First-principles data

formula; theory; work of separation [J m-2]; minimum interfacial distance [Å]; contact potential difference (CPD) [eV]
hexagonal Mg(0001)/hexagonal Ta4AlC3(0001) interface; r2SCAN+rVV10; 3.23; 3.04; -1.06